First-principles data

Q: What does r2SCAN+rVV10 give for NaBeCl$_3$ (space group #2)?
A: The field gradient Vzz (Na) is 0.65 ×10²¹ V/m², the field gradient's asymmetry (Na) is 0.70, the quadrupole coupling size (Na) is 1.62 MHz, the highest NQR line (Na) is 0.875 MHz, the field gradient Vzz (Be) is -0.26 ×10²¹ V/m² and the field gradient's asymmetry (Be) is 0.90.

Q: What does hybrid DFT (HSE06) give for rhombohedral NiF3 (space group R-3c)?
A: The volume is 11 Å³/atom.

Q: What does hybrid DFT (HSE06) give for the (010) surface of Ca2AlGeAs (space group P21/m) (16.9 Å film)?
A: The surface energy is 0.8 J/m2.

Q: What does hybrid DFT (HSE06) give for KCd(OCN)3 (space group Pnma)?
A: The calculated band gap is 5.7 eV.